DFT results

| crystal | space group | theory | result |
|---|---|---|---|
| Ba3HfP3 | P21/c | r2SCAN+rVV10 | volume of the conventional unit cell (Z = 4) 901.6 Å³ |
| Bi3GaO6 | R3 | r2SCAN+rVV10 | volume of the conventional unit cell (hexagonal axes, Z = 3) 429.0 Å³ |
| RhNi$_2$Cu$_5$ | C2/m, monoclinic | MACE-MPA-0 (machine-learned potential) | volume of the conventional unit cell (16 atoms) 192.8 Å³; volume per atom 12.05 Å³ |
| Cu6AlGa | P-6m2 | DFT (r2SCAN) | volume of the conventional unit cell 96.81 Å³; number of atoms in the cell 8 |
| Rb2Ca2H4ClF | I4/mmm | rVV10 | volume of the conventional unit cell 402.0 Å³; number of formula units Z 2 |
| Lu$_2$MnPt$_2$ | P4/mbm, tetragonal | DFT (r2SCAN) | volume of the conventional unit cell (10 atoms) 202.0 Å³ |
| NbSiC$_2$ | P3m1, trigonal | PET-OMat-S (machine-learned potential) | volume of the conventional unit cell 49.89 Å³; number of formula units Z 1 |
| Cs$_2$NbO$_3$F | I4mm, tetragonal | SevenNet-0 (machine-learned potential) | volume of the conventional unit cell (14 atoms) 275.9 Å³ |
| Hf$_2$Pd$_3$Ag | P4mm, tetragonal | DFT (PBEsol) | volume of the conventional unit cell (6 atoms) 101.1 Å³; volume per atom 16.84 Å³ |
| ErCl$_3$ | C2/m, monoclinic | MACE-MPA-0 (a learned potential that was trained on PBE), at its own relaxed structure and not DFT's | volume of the conventional unit cell (16 atoms) 561.9 Å³; volume per atom 35.12 Å³ |
| Li$_2$TiTeO$_6$ | R3, rhombohedral | DFT (PBEsol) | volume of the conventional unit cell (hexagonal axes, Z = 3) 297.6 Å³ |
| BaCu$_4$Se$_3$ | Cmcm, orthorhombic | SevenNet-0 (machine-learned potential) | volume of the conventional unit cell (32 atoms) 653.1 Å³ |
| Ce$_2$SnS$_5$ | Pbam, orthorhombic | DFT (r2SCAN) | volume of the conventional unit cell 355.2 Å³; number of formula units Z 2 |
| LaPtGe | Pnma | DFT (r2SCAN) | volume of the conventional unit cell 262.0 Å³; number of atoms in the cell 12 |
| Hf$_4$Nb$_3$C$_7$ | C2/m, monoclinic | PET-MAD-S 1.6 (machine-learned potential) | volume of the conventional unit cell (Z = 2) 331.5 Å³ |
| Y$_3$InN$_2$ | P6$_3$/mmc, hexagonal | DFT (r2SCAN) | volume of the conventional unit cell (Z = 2) 227.3 Å³ |